Calculated properties

HSE06 + spin-orbit coupling gives holes in F6GaTa (Fm-3m) a highest power factor over relaxation time (300 K) of 15 ×10¹⁰ W/(m K² s), a highest power factor over relaxation time (600 K) of 30 ×10¹⁰ W/(m K² s) and a highest power factor over relaxation time (900 K) of 33 ×10¹⁰ W/(m K² s).